crystal	space group	functional	remark	total magnetic moment per formula unit [Bohr magnetons]
Cd1 Cl2 O1 Pb1	C2/m	HSE	-	0.00
Al5 Ni1 O1 Rh3	P-4m2	r²SCAN	-	0.00
LiAl(CN2)2	Pbcn	r²SCAN	-	0.00
half-Heusler ScPtSb	-	r2SCANh	-	0.00
Cl8 F1 Gd1 La23 O31	Cm	r²SCAN	the magnetic order is undecided	8.00
As1 Ba1 La1 Ni1 O6	Cm	GAM	another spin order may be lower	2.0
Cd1 Mn2 Rh3	P4/mmm	GGA-PBEsol	another spin order may be lower	7.49
Mn3 Mo1 Si4 Sm2	P-4m2	r²SCAN	4f moments left out	1.88
Hg2 La1	P6/mmm	rev-vdW-DF2	-	0.00
Au1 Co9 Sn2	P-3m1	HSE	another spin order may be lower	15.42
As1 Ba1 Mn1 Sb1	P4/nmm	r²SCAN	-	0.00
Cr1 Ge4 Ta1 Ti4	P3m1	DFT-LDA	another spin order may be lower	2.07
Fe3Si2Te6	P-31c	r²SCAN	the magnetic order is undecided	4.00
Pd2 Sn7 Sr3	Cmmm	r²SCAN	-	0.00
O3 V1 Y1	P63/mmc	r²SCAN	another spin order may be lower	2.0
La2 Ni1 O6 Ti1	Fm-3m	rVV10+U	another spin order may be lower	2.0